Simulation summary

Formula	Symmetry	Functional	Enthalpy of formation [eV per atom]
orthorhombic intermetallic Sr3Mg3Hg8	Immm	r2SCAN	-0.43
monoclinic sodium uranium neptunium sulfide Na3U2NpS6	C2/m	r2SCAN	-1.81